At the r2SCAN+rVV10 level, La₂O₂Se [P3̄m1, #164] shows a magnetic moment of 0.0 μB/atom.
According to DFT (r2SCAN), Ca5V3O13 [P63/m] has a magnetic moment of 0.0 μB/atom.